{"compound": "Li2NbVS4", "space_group": "Pmma", "method": "an independent-particle absorption spectrum (r²SCAN+rVV10, shifted to HSE06's gap)", "photovoltaic efficiency limit for an absorber thickness of 30 nm [%]": 17.0, "calculated offset of the absorption edge above Eg [eV]": 0.28, "birefringence Δn at 589 nm": 1.548, "n(589 nm)": 3.76}